r2SCAN+rVV10 gives the BaSrTi2O6 (110) [perovskite (100)]/tetragonal BaTiO3 (100) interface a work of interfacial separation of 2.79 J/m^2, a d_min (film–substrate) of 1.95 Å and an interface dipole potential of -3.29 eV. DFT (r2SCAN) predicts that the (11-20) surface of KAuF6 in R-3m (ending in 2 F over KAuF2) has an azimuthally averaged tensile surface stress of 0.2 N/m. DFT (r2SCAN) predicts that ScZrZn6 in No. 38 has a CIELAB lightness L* of 78, a color coordinate a* of 1, a CIELAB b* (+ yellow, − blue) of 4 and a chroma (C*_ab) of 4. r2SCAN+rVV10 predicts that the RuO2 (110)/CaSc2O4 (001) interface has a d_min (film–substrate) of 2.04 Å and an interface dipole potential of 0.415 eV. DFT (r2SCAN) predicts that MgFeAl4 in Pmma has a Fe local moment of 1.23 Bohr magnetons. DFT (r2SCAN) predicts that Cs2BaP4O12 in No. 82 has an average QTAIM charge of Cs of 0.91 e, an average QTAIM charge of Ba of 1.73 e, an average QTAIM charge of P of 3.85 e and an average QTAIM charge of O of -1.58 e. DFT (r2SCAN) gives DyPt2Ge2 in No. 129 a CIELAB lightness L* of 75, a color coordinate a* of 7, a CIELAB b* (+ yellow, − blue) of 11 and a chroma (C*_ab) of 13. hybrid DFT (HSE06) gives a (100)-oriented surface of CsNaPtAs2 in No. 63 (6.8 Å film) a mean nearest-neighbor separation of 2.757 Å, a height difference between the highest and lowest nuclei in the film of 6.276 Å and a minimum distance between any two atoms of 2.441 Å. hybrid DFT (HSE06) gives Ca2FeNbO6 in No. 14 a computed lowest direct bandgap of 3.59 eV. r2SCAN+rVV10 with HSE06 band edges predicts that a Cd vacancy defect in Cu2CdGeTe3S in No. 8 (in the growth that favours it most) has a formation energy for E_F in the middle of the band gap of 0.59 eV. DFT (r2SCAN) predicts that Sr5C2Te in Cm has an E_form of -0.5 eV/atom. DFT (r2SCAN) predicts that CuNb2O6 in Pbcn has an elastic constant C44 of 67.1 GPa, an elastic constant C55 of 57.4 GPa and an elastic constant C66 of 77.5 GPa. DFT (r2SCAN) gives LaRuIn4 in No. 63 an ε″ (interband, 3 eV) of 13 and an ε″ (interband, 5 eV) of 7.9. r2SCAN shifted to the HSE06 gap predicts that MgAl6O10 in No. 8 has a refractive index in the long-wavelength limit of 1.68, a high-frequency dielectric constant of 2.81, an index of refraction n for 589 nm light of 1.69, a static electronic birefringence of 0.005, a Δn(589 nm) of 0.005 and a ν_d of 80. Measurements on MgAl6O10 (spinel, Fd-3m) find a refractive index of 1.7266 (at 589 nm, synthetic, MgO.3Al2O3). hybrid DFT (HSE06) predicts that TaB4 in P63/mmc has a minimum optical phonon frequency ω_min at the Γ point (imaginary modes negative) of 102.9 cm-1. r2SCAN+U predicts that CoTiO3 in No. 161 has a density of 4.99 g/cm³ and an E_compound − E_competing phases of 19 meV atom⁻¹. In experiments on CoTiO3 (ilmenite type, R-3), the density is 4.986 g/cm³ (298 K, X-ray diffraction). DFT (r2SCAN) predicts that V2NiRu7Si6 in No. 42 (-0.75% biaxial strain in the (001) plane) has a cell length a of 8.158 Å, a cell parameter along the b axis of 8.168 Å, a c-axis length of 11.88 Å, a density of 8.695 g/cm³, a mean nearest-neighbor separation of 2.426 Å and a shortest V nearest-neighbour distance of 2.474 Å. DFT (r2SCAN) predicts that a (10-1)-oriented surface of Lu11Y12ZrO26(O2)11 in No. 1 (remark: may be polar) has an E_surf of 1.2 J/m^2. DFT (r2SCAN) predicts that La6VN in No. 2 has a density of 6.01 g/cm³, a cohesive energy (E_coh) of 4.41 eV/atom and a D(E_F) of 1.01 per eV per atom. DFT (r2SCAN) predicts that SrHgGeSe4 in No. 40 (at 3 GPa) has a directionally averaged hole effective mass (harmonic mean) of 0.539 m0. DFT (PBEsol) predicts that Pd2Zn3 in No. 164 has a density of states within about 0.2 eV of the Fermi energy of 0.371 states/eV per atom. DFT (r2SCAN) gives CaAu3In3 in No. 59 a number of electrons in occupied 5d states per Au atom of 9.7, an Au 5d-band center vs. E_F (occupied states) of -4.94 eV, a number of electrons in occupied 5s states per In atom of 1.3, an In 5s-band center vs. E_F (occupied states) of -5.58 eV, a number of electrons in occupied 5p states per In atom of 2.3 and an In 5p-band center vs. E_F (occupied states) of -3.35 eV. DFT (r2SCAN) gives Y2OS in P4/nmm an ε″ (interband, 0.5 eV) of 21, an ε″ (interband, 0.75 eV) of 46, an ε″ (interband, 1 eV) of 21, an ε″ (interband, 1.25 eV) of 20, an ε″ (interband, 1.5 eV) of 21 and an ε″ (interband, 2 eV) of 5.9. r2SCAN with HSE06 band edges gives Cl substituting for O in Cu2WO4 in No. 2 (site 2i at 0.49 0.45 0.66, in the growth that favours it most) a formation energy for E_F in the middle of the band gap of 2.04 eV. DFT (r2SCAN) gives Fe3SnGe in No. 166 an ε″ (interband, 0.5 eV) of 41, an ε″ (interband, 0.75 eV) of 46, an ε″ (interband, 1 eV) of 47, an ε″ (interband, 1.25 eV) of 34, an ε″ (interband, 1.5 eV) of 30 and an ε″ (interband, 2 eV) of 20. DFT (r2SCAN) gives Co2N in No. 58 a number of electrons in occupied 3d states per Co atom of 7.7, a Co 3d-band center vs. E_F (occupied states) of -2.29 eV, a number of electrons in occupied 2p states per N atom of 4.2 and a N 2p-band center vs. E_F (occupied states) of -7.26 eV. r2SCAN with HSE06 band edges predicts that N substituting for Se in Cu2MgSiTeSe3 in No. 8 (site 2a at 0.89 0 0.74, in the growth that favours it most) (remark: further charges may be stable) has a formation energy for E_F in the middle of the band gap of 2.30 eV. r2SCAN+rVV10 predicts that TlAg3TiSe4 in P-43m has an energy offset between the first and second valence bands of 0.00 eV. DFT (r2SCAN) gives CaAgZn2 in No. 63 a number of electrons in occupied 4d states per Ag atom of 9.9, an Ag 4d-band center vs. E_F (occupied states) of -5.24 eV, a number of electrons in occupied 3d states per Zn atom of 10 and a Zn 3d-band center vs. E_F (occupied states) of -7.47 eV. DFT (r2SCAN) predicts that Mn5NiRh4 in P4/mmm has an absorption cross section per unit volume of a small sphere in water from 400 to 700 nm of 17 μm²/μm³ and an absorption cross section per unit volume of a small sphere in water from 700 to 1350 nm of 5.2 μm²/μm³. r2SCAN+D3(BJ) gives LaY2F3At6 in No. 8 a directionally averaged hole effective mass (harmonic mean) of 0.500 m0, a highest Γ-point phonon frequency of the simulation cell of 272.8 cm-1 and an energy relative to the composition-weighted average of LaFAt2 and YFAt2 in their R3m forms of 5.059 meV atom⁻¹. r2SCAN shifted to the HSE06 gap predicts that InSb3(PO4)6 in Pc has an E_onset (direct absorption, α = 1/μm) of 5.52 eV, a computed absorption threshold measured from the band-gap energy of 0.61 eV, an E_onset (direct absorption, α = 10/μm) of 6.18 eV, an α_dir(589 nm) of 0.00 per μm and an ideal solar cell efficiency for a 0.5 μm thick absorber with direct absorption only of 0.0 %.